r2SCAN+rVV10 run on K2GeSb2 in Ibam finished: volume of the unit cell = 727.2 Å³, number of atoms in the cell = 20
r²SCAN run on Pr2Hf2O7 pyrochlore finished: volume of the unit cell = 1230 Å³, number of formula units Z = 8
GGA-PBEsol run on wurtzite indium(III) nitride finished: volume of the unit cell = 62.10 Å³, number of atoms in the cell = 4
GGA-PBEsol run on ordered Mg0.2Cd0.4Zn0.4Te in Imm2 finished: volume of the unit cell (20 atoms) = 629.1 Å³
GGA-PBEsol run on Nb6TeSe in Pm-3 finished: volume of the unit cell = 137.5 Å³, number of atoms in the cell = 8, volume per atom = 17.19 Å³
r²SCAN run on LaMnGe3 in P63/mmc finished: volume of the unit cell (10 atoms) = 201.0 Å³
r²SCAN run on Ca2NF (calcium nitride fluoride) in R-3m finished: volume of the unit cell (hexagonal axes, Z = 3) = 183.5 Å³, volume per atom = 15.29 Å³
r2SCAN+rVV10 run on CeNi3 in Pmma finished: volume of the unit cell = 115.0 Å³, number of formula units Z = 2
r²SCAN run on CoNi3Si8 in Pmmm finished: volume of the unit cell (12 atoms) = 153.0 Å³, volume per atom = 12.75 Å³
r²SCAN run on ordered Rb2Al0.5In2.5 in I4mm finished: volume of the unit cell (20 atoms) = 749.3 Å³
r²SCAN run on CrB-type YGe in Cmcm finished: volume of the unit cell = 181.8 Å³, number of atoms in the cell = 8
PET-OMat-S (machine-learned potential) run on zinc aluminate spinel finished: volume of the unit cell = 547.0 Å³, number of formula units Z = 8
r2SCAN+rVV10 run on LiMg3InTeSe4 in P1 finished: volume of the unit cell = 273.3 Å³, number of atoms in the cell = 10
r²SCAN run on PaMn3Ni2 in Amm2 finished: volume of the unit cell (12 atoms) = 182.5 Å³, volume per atom = 15.21 Å³
MACE-MPA-0+D3(BJ) (machine-learned potential) run on monoclinic germanium monoarsenide finished: volume of the unit cell (24 atoms) = 557.1 Å³
GGA-PBEsol run on Ba2GaO3Br in P4/nmm finished: volume of the unit cell (14 atoms) = 256.5 Å³
r²SCAN run on SrO2 (strontium dioxide) in Immm finished: volume of the unit cell (6 atoms) = 91.26 Å³
GGA-PBE run on rock-salt ZrC in Fm-3m finished: volume of the unit cell (Z = 4) = 104.3 Å³
LDA run on Y4AgGa in P4/mmm finished: volume of the unit cell (Z = 1) = 147.8 Å³
HSE06+D3 run on AlInS3 in R3m finished: volume of the unit cell (hexagonal axes) = 323.9 Å³, number of formula units Z = 3
rigid-ion Morse (force field) run on MgGe2O5 in C2/c finished: volume of the unit cell = 364.5 Å³, number of formula units Z = 4
r²SCAN run on Ti2NbSb in P42/mmc finished: volume of the unit cell = 144.2 Å³, number of atoms in the cell = 8, volume per atom = 18.02 Å³
GGA-PBEsol run on ordered Ga0.75In0.25Sb in P3m1 finished: volume of the unit cell = 240.2 Å³, number of atoms in the cell = 8
r²SCAN run on ordered Sr0.5Ca0.5S in R-3m finished: volume of the unit cell (hexagonal axes, 12 atoms) = 303.5 Å³
r²SCAN run on Hf2ZrC2N in Immm finished: volume of the unit cell (12 atoms) = 148.6 Å³, volume per atom = 12.38 Å³
r²SCAN run on BaZnSnSe4 in Cc finished: volume of the unit cell (28 atoms) = 868.0 Å³, volume per atom = 31.00 Å³
rVV10 run on α-germanium monoselenide finished: volume of the unit cell (Z = 4) = 200.6 Å³, volume per atom = 25.07 Å³
GGA-PBE run on HfSiC2 in P-4m2 finished: volume of the unit cell (Z = 1) = 53.32 Å³, volume per atom = 13.33 Å³
r2SCAN+rVV10 run on Na4SnS4 in P-421c finished: volume of the unit cell (Z = 2) = 417.6 Å³
r2SCAN+U run on perovskite InCrO3 finished: volume of the unit cell = 210.2 Å³, number of formula units Z = 4
r2SCAN+rVV10 run on Sr5Si2As6 in Pbam finished: volume of the unit cell = 696.3 Å³, number of formula units Z = 2
MACE-MPA-0 (machine-learned potential) run on Ca4Cd in P-1 finished: volume of the unit cell (Z = 1) = 184.0 Å³